According to PBE+D3, BiSb3Se6 [Cm] has a cell volume (20 atoms) of 555.6 Å³.

According to ωB97X, copper gallium diselenide (CuGaSe2) [I-42m] has a cell volume of 404.9 Å³ and a number of atoms in the cell of 16.